DFT results

magnesium tetraphosphide (space group No. 14)
functional: r2SCAN
shear modulus: 42 GPa
Young's modulus: 103 GPa

magnesium titanium tin oxide (Mg₂TiSnO₆) (space group No. 148)
functional: HSE06
calculated band gap: 5.29 eV

TaPt₆Ga intermetallic (space group No. 123)
functional: r2SCAN
density of states within about 0.4 eV of the Fermi level: 0.283 states/eV per atom

Sc4MgHf (space group P4/mmm)
functional: r2SCAN
width of hyperbolic range: 0.00 eV
mean interband ε2 from 800 to 2500 nm: 43

AlTlP₂O₇ (space group No. 14)
functional: r2SCAN
field gradient Vzz (Tl): -7.70 ×10²¹ V/m²
field gradient's asymmetry (Tl): 0.83
field gradient Vzz (Al): 0.32 ×10²¹ V/m²
field gradient's asymmetry (Al): 0.82
quadrupole coupling size (Al): 1.13 MHz
highest NQR line (Al): 0.308 MHz

Sc₃Pd₂Ga₃ intermetallic (space group No. 189)
functional: r2SCAN
resistivity times mean free path along worst axis: 26.3 ×10⁻¹⁶ Ω m²

TbAg3(CN)6·3H2O (space group P63/mcm)
functional: HSE06
remark: 4f levels left out
calculated band gap: 3.17 eV

β-VTeO4 (space group P21/c), (010) surface
functional: r2SCAN
surface energy: 0.42 J/m²

trizinc dinitride (space group No. 51), spin-unpolarized
functional: r2SCAN
energy of formation: 0.01 eV per atom
measured: Zn3N2 (Ia-3): formation enthalpy = -5.4 kcal/mol (298.15 K)

CsKNaBi intermetallic (space group No. 164)
functional: r2SCAN+rVV10 shifted to the HSE06 gap
calculated onset above band gap: 0.24 eV
onset of direct absorption at 10 per μm: 1.75 eV
direct absorption at 589 nm: 24 per μm
efficiency of an ideal solar cell 0.5 μm thick by direct absorption: 14.1 %

SnZn on amorphous ZrO2
functional: r2SCAN with HSE06 band edges
remark: a learned potential made the glass; doubtful
hole barrier: 3.873 eV

vanadium iron boride (VFeB₃) (space group No. 63)
functional: r2SCAN
interband ε2 (3 eV): 16
interband ε2 (5 eV): 10

TaPd6Al (space group P4/mmm)
functional: PBEsol
lowest optical phonon at the zone centre (negative if imaginary): 108.6 cm⁻¹

Rb2Pt(CN)4 (space group Imma), (101) surface, ending in N over C, from the bulk band edges
functional: r2SCAN
surface electron affinity: 3.66 eV

ScTi2Ga4 (space group I4/mmm), neutral Ga vacancy, 28-atom cell
functional: MS-PBEl
density of states within about 0.4 eV of the Fermi level: 0.799 states/eV per atom

Sr2MnTiO6 (space group P4/mmm)
functional: r2SCAN+U
energy above hull: 21 meV/atom
density: 5.42 g/cm³